First-principles data

potassium magnesium chloride in #127
functional: DFT (r2SCAN)
highest polar longitudinal frequency: 349 cm-1

EuIr2P2 in P3221
functional: r2SCAN and PBEsol+U
highest polar longitudinal frequency: 505 cm-1

BaCaMnTe3 in #63
functional: r2SCAN+rVV10 and PBEsol+U
highest polar longitudinal frequency: 224 cm-1

PbUO4 in Pbcm
functional: DFT (r2SCAN)
highest polar longitudinal frequency: 793 cm-1

AgBa2Bi in #225
functional: r2SCAN and r2SCAN+rVV10
highest polar longitudinal frequency: 101 cm-1

ferrous orthosilicate in #62
functional: r2SCAN+U and HSE06
highest polar longitudinal frequency: 1020 cm-1

GaRhS3 in #62
functional: DFT (r2SCAN)
highest polar longitudinal frequency: 417 cm-1

Mg3HgSe4 in Pmn21
functional: r2SCAN and r2SCAN+rVV10
highest polar longitudinal frequency: 333 cm-1

Rh2Te4Zn in #227
functional: r2SCAN and r2SCAN+rVV10
highest polar longitudinal frequency: 233 cm-1

BaGeO5Zr in #15
functional: DFT (r2SCAN)
highest polar longitudinal frequency: 795 cm-1

lanthanum dititanate in #12
functional: DFT (r2SCAN)
highest polar longitudinal frequency: 901 cm-1

ordered In1.5Ga0.5O3 in #36
functional: DFT (r2SCAN)
highest polar longitudinal frequency: 708 cm-1

Se4Y2Zn spinel
functional: r2SCAN and r2SCAN+rVV10
highest polar longitudinal frequency: 252 cm-1

Ba2F2O9Ti4 in #12
functional: DFT (r2SCAN)
highest polar longitudinal frequency: 910 cm-1

CaO6TeZn2 in #146
functional: DFT (r2SCAN)
highest polar longitudinal frequency: 733 cm-1

MgCd4O5 in I4/m
functional: DFT (r2SCAN)
highest polar longitudinal frequency: 520 cm-1

CaF6Mn2 in #136
functional: r2SCAN+U and HSE06
highest polar longitudinal frequency: 501 cm-1

cobalt pyrovanadate in #14
functional: r2SCAN+U and HSE06
highest polar longitudinal frequency: 986 cm-1

LiO6SbSr3 in #167
functional: DFT (r2SCAN)
highest polar longitudinal frequency: 678 cm-1

BaCo2O7Sn2 in #12
functional: r2SCAN+U and PBEsol+U
highest polar longitudinal frequency: 771 cm-1

HfMgN2 in #141
functional: DFT (r2SCAN)
highest polar longitudinal frequency: 723 cm-1

CaSi2O5 in P-1
functional: DFT (r2SCAN)
highest polar longitudinal frequency: 1085 cm-1

AuScTe2 in P-421m
functional: r2SCAN and r2SCAN+rVV10
highest polar longitudinal frequency: 233 cm-1

BiK3O3 in #217
functional: DFT (r2SCAN)
highest polar longitudinal frequency: 578 cm-1